Computed values

1. Ga4 Lu1 Ti2 (I4/mmm, #139), under uniaxial strain of +3.6% in the [001] direction, other dimensions fixed: vdW-DF-cx calculated band gap 0.00 eV
2. Au1 Cd4 Pt3 (P4/mmm, #123): GGA-PBEsol density of states within about 0.2 eV of the Fermi level 0.285 states/eV per atom
3. Ca1 Ga2 Pd1 Sn1 (I4mm, #107): PET-OMat-S (machine-learned potential) lowest optical phonon at the zone centre (negative if imaginary) 62.05 cm⁻¹
4. Pb1 Sb2 Te4 (R-3m, #166): HSE06 + SOC undoped conductivity over relaxation time (300 K) 0.046 ×10¹⁸ per Ω m s, undoped conductivity over relaxation time (600 K) 0.49 ×10¹⁸ per Ω m s, undoped conductivity over relaxation time (900 K) 1.7 ×10¹⁸ per Ω m s
5. Ba2 Mg3 N3 (P63/mcm, #193): a learned potential, on a structure that the potential relaxed and DFT didn't volume by a learned potential, on a structure that it relaxed and DFT didn't 19.00 Å³ per atom, formation energy by a learned potential, on a structure that it relaxed and DFT didn't -0.392 eV per atom, energy above rivals by a learned potential, on a structure that it relaxed and DFT didn't 365 meV per atom
6. As2 O7 Sr1 Zn1 (P21/c, #14), holes: HSE06 + SOC (remark: The holes are so heavy that they may hop rather than move in bands, which the calculation assumes) highest power factor over relaxation time (600 K) 6.1 ×10¹⁰ W/(m K² s), highest power factor over relaxation time (900 K) 6.6 ×10¹⁰ W/(m K² s)
7. TlDyS2 (R-3m): r2SCAN+rVV10 field gradient Vzz (Tl) -7.65 ×10²¹ V/m², field gradient's asymmetry (Tl) 0.00, field gradient Vzz (S) 1.13 ×10²¹ V/m², field gradient's asymmetry (S) 0.00, quadrupole coupling size (S) 1.89 MHz, highest NQR line (S) 0.947 MHz
8. KNa3F4 (Cmmm): r²SCAN energy above hull 47 meV/atom, cohesive energy 3.85 eV/atom, density 2.76 g/cm³
9. Ba2 Hf1 Mo1 O6 (I4/mmm, #139): r2SCAN+U gap slope with pressure -12.1 meV/GPa, calculated gap slope with log volume 2.08 eV, calculated least direct gap slope with log volume 1.73 eV, log moment slope with log volume 0.35, hydrostatic bulk modulus 172 GPa
10. As1 La4 Sn1 Te2 (P2/m, #10), in the unit cell of La4GeAsTe2: GGA-PBEsol density of states within about 0.2 eV of the Fermi level 0.371 states/eV per atom
11. Ba2PmPaAs4 (P2/m): r2SCAN+rVV10 shifted to the HSE06 gap (remark: 4f levels left out) calculated onset above band gap 0.25 eV, onset of direct absorption at 10 per μm 1.24 eV, direct absorption at 589 nm 36 per μm, efficiency of an ideal solar cell 0.5 μm thick by direct absorption 8.4 %
12. Co3 Ni1 (P63/mmc, #194): r2SCAN+DMFT at 600 K with a fixed double counting magnetic ions' share of the states at the poorer edge of the gap by DMFT, taken as 0 if there is no gap or a wide band sets it 0.00 %, mean lasting moment of the Co atoms by DMFT 0.76 μB
13. calcium hexafluorosilicate (CaSiF6) (Fm-3m, #225): GGA-PBEsol (remark: doubtful) hole mass (harmonic mean over directions) 4.688 m_e
14. La1 O6 Pt1 Sb1 (P312, #149): r²SCAN gap slope with pressure 16.9 meV/GPa, calculated gap slope with log volume -2.45 eV, calculated least direct gap slope with log volume -2.39 eV, hydrostatic bulk modulus 145 GPa
15. Al2 O7 Si2 (C2/m, #12), n-type carriers: r2SCAN + SOC Seebeck coefficient at 600 K (doping 1e+18 per cm³) -474 μV/K, Seebeck coefficient at 600 K (doping 1e+19 per cm³) -279 μV/K, Seebeck coefficient at 600 K (doping 1e+20 per cm³) -110 μV/K
16. MoRu3 (P-6m2), dilute Mn solute: r²SCAN (remark: it replaces Mo; with a chemical potential of 0.0 eV for the replaced atom) heat of solution from its element -0.18 eV
17. Ca1 O12 Pd2 Sr7 (R32, #155): r²SCAN rms displacement at 298 K (Sr, c) 0.076 Å, rms displacement at 298 K (Sr, perpendicular to c) 0.078 Å, rms displacement at 298 K (Ca, c) 0.065 Å, rms displacement at 298 K (Ca, perpendicular to c) 0.079 Å, rms displacement at 298 K (Pd, c) 0.055 Å, rms displacement at 298 K (Pd, perpendicular to c) 0.057 Å
18. PrSi (Pnma): r²SCAN colour CIELAB (L*) 73, colour CIELAB (a*) -1, colour CIELAB (b*) 0.00, colour CIELAB (C*) 1
19. In2 Mg1 Y3 (P4/mmm, #123): r²SCAN resistivity times mean free path along worst axis 53.7 ×10⁻¹⁶ Ω m²
20. TiMnCoSn (F-43m): r²SCAN energy of formation -0.18 eV/atom
21. Ba2 Nb2 O7 (C2/m, #12), n-type carriers: HSE06 + SOC Seebeck coefficient at 300 K (doping 1e+18 per cm³) -446 μV/K, Seebeck coefficient at 300 K (doping 1e+19 per cm³) -256 μV/K, Seebeck coefficient at 300 K (doping 1e+20 per cm³) -128 μV/K, Seebeck coefficient at 300 K (doping 1e+21 per cm³) -52 μV/K
22. Be1 Te2 Zn1 (Cm, #8): mTASK hole mass (harmonic mean over directions) 0.294 m_e
23. Mg1 Sr1 Te2 (R-3m, #166): r2SCAN+rVV10 vibrational free energy (50 K) 20 meV/atom, vibrational free energy (100 K) 14 meV/atom, vibrational free energy (200 K) -13 meV/atom, vibrational free energy (298 K) -52 meV/atom, vibrational free energy (600 K) -215 meV/atom, vibrational free energy (1000 K) -491 meV/atom
24. Ba4In3Sn (Pmm2): r²SCAN nearest neighbours (In–In) 2.98 Å, nearest neighbours (In–Sn) 3.02 Å, nearest neighbours (Ba–In) 3.66 Å, nearest neighbours (Ba–Sn) 3.67 Å
25. C14H15BrO4S (P-1): r2SCAN+rVV10 shifted to the HSE06 gap onset of direct absorption at 1 per μm 4.56 eV, calculated onset above band gap 0.06 eV, onset of direct absorption at 10 per μm 4.60 eV, direct absorption at 589 nm 0.00 per μm, efficiency of an ideal solar cell 0.5 μm thick by direct absorption 0.0 %
26. Rb3HoSc2S6 (C2/m): r2SCAN+rVV10 field gradient Vzz (Sc) 0.53 ×10²¹ V/m², field gradient's asymmetry (Sc) 0.10, quadrupole coupling size (Sc) 2.80 MHz, highest NQR line (Sc) 0.600 MHz
27. Pb4 S3 Se3 Sn2 (Pmm2, #25): r²SCAN lattice constant a 4.246 Å, lattice constant b 6.042 Å, lattice constant c 12.88 Å
28. α-silicon nitride, Ta interstitial defect (Ta_i), at the allowed chemical potentials that minimize its formation energy: r2SCAN with HSE06 band edges (remark: further charges may be stable) formation energy with Fermi level in mid gap 6.47 eV
29. Cu3ZnPo4 (I-42m): r2SCAN+rVV10, from the optical spectrum plasma energy of the free electrons 4.10 eV
30. TiV3Ru4 (P4/mmm): OFR2 density of states within about 0.2 eV of the Fermi level 1.299 states/eV per atom
31. Ba1 F5 Sc1 (C2/c, #15), holes: HSE06 + SOC (remark: The holes are so heavy that they may hop rather than move in bands, which the calculation assumes) Seebeck coefficient at 300 K (doping 1e+18 per cm³) 802 μV/K, Seebeck coefficient at 300 K (doping 1e+19 per cm³) 604 μV/K, Seebeck coefficient at 300 K (doping 1e+20 per cm³) 405 μV/K, Seebeck coefficient at 300 K (doping 1e+21 per cm³) 208 μV/K
32. Cd4 S3 Se1 (Pmn21, #31), Na interstitial defect (Na_i): the study of a defect (r2SCAN, against HSE06's band edges) defect's formation energy in mid-gap, under the growth that favours it -0.24 eV, interstitial's formation energy in mid-gap, from its element -1.47 eV